{"formula": "Cu2K2RbF7", "sg": "I4/mmm, no. 139", "xc": "HSE06", "maximum absolute local magnetic moment on Cu (atomic-sphere integration) [μB]": 0.84}
{"formula": "MoCdTlF7", "sg": "Cmcm, no. 63", "xc": "HSE06", "maximum absolute local magnetic moment on Mo (atomic-sphere integration) [μB]": 1.14}
{"formula": "Co2LiTeO6", "sg": "P1, no. 1", "xc": "HSE06", "maximum absolute local magnetic moment on Co (atomic-sphere integration) [μB]": 3.02, "maximum absolute local magnetic moment on O (atomic-sphere integration) [μB]": 0.13}